Simulation summary

Crystal; Space group; Functional; Cell volume (50 atoms) [Å³]
C7H10AgClN2O4; P-1; r²SCAN+rVV10; 475.5